First-principles data

Mg(HSO4)2·H2O (P21/c, #14) / r2SCAN+rVV10 / nearest neighbours (H–O) 0.97 Å / nearest neighbours (S–O) 1.45 Å / nearest neighbours (Mg–O) 2.04 Å
LiZr4S8 (F-43m, #216) / r2SCAN / nearest neighbours (Li–S) 2.40 Å / nearest neighbours (Zr–S) 2.56 Å
BaGeTeO6 (P312, #149) / r2SCAN / nearest neighbours (Ge–O) 1.91 Å / nearest neighbours (Te–O) 1.93 Å / nearest neighbours (Ba–O) 2.70 Å
Ti3InCN (P-3m1, #164) / r2SCAN / nearest neighbours (Ti–N) 2.06 Å / nearest neighbours (Ti–C) 2.07 Å / nearest neighbours (Ti–In) 2.99 Å
Li3YPu2Te6 (C2/m, #12) / r2SCAN+rVV10 / nearest neighbours (Li–Te) 3.02 Å / nearest neighbours (Y–Te) 3.08 Å / nearest neighbours (Pu–Te) 3.13 Å
RbTl2TmI6 (R3, #146) / r2SCAN+rVV10 / nearest neighbours (Tm–I) 2.98 Å / nearest neighbours (Tl–I) 3.43 Å / nearest neighbours (Rb–I) 3.51 Å
Ag3VS4 (Pmn21) / r2SCAN / nearest neighbours (V–S) 2.15 Å / nearest neighbours (Ag–S) 2.50 Å
Mn4CuZnN2 (Amm2, #38) / r2SCAN / nearest neighbours (Mn–N) 1.97 Å / nearest neighbours (Mn–Cu) 2.63 Å / nearest neighbours (Mn–Zn) 2.70 Å
RbSrYCl6 (P-31c, #163) / r2SCAN+rVV10 / nearest neighbours (Y–Cl) 2.64 Å / nearest neighbours (Sr–Cl) 2.88 Å / nearest neighbours (Rb–Cl) 3.24 Å
SrI3 (P-1, #2) / r2SCAN+rVV10 / nearest neighbours (I–I) 2.90 Å / nearest neighbours (Sr–I) 3.25 Å
Zr3Rh (Cmcm) / r2SCAN / nearest neighbours (Zr–Rh) 2.68 Å
MgAuGa2 (Cmcm, #63) / r2SCAN / nearest neighbours (Ga–Ga) 2.57 Å / nearest neighbours (Au–Ga) 2.65 Å / nearest neighbours (Mg–Au) 2.72 Å
BaY2GeN4 (Cmcm, #63) / r2SCAN / nearest neighbours (Ge–N) 1.82 Å / nearest neighbours (Y–N) 2.30 Å / nearest neighbours (Ba–N) 2.84 Å
Ti5AlGe3 (P63/mcm, #193) / r2SCAN / nearest neighbours (Ti–Al) 2.57 Å / nearest neighbours (Ti–Ge) 2.62 Å / nearest neighbours (Ti–Ti) 2.68 Å
K4LaNb5O15 (C2/m, #12) / r2SCAN / nearest neighbours (Nb–O) 1.97 Å / nearest neighbours (La–O) 2.73 Å / nearest neighbours (K–O) 2.80 Å
Li3Ba2NbN4 (C2/c, #15) / r2SCAN / nearest neighbours (Nb–N) 1.95 Å / nearest neighbours (Li–N) 1.99 Å / nearest neighbours (Ba–N) 2.78 Å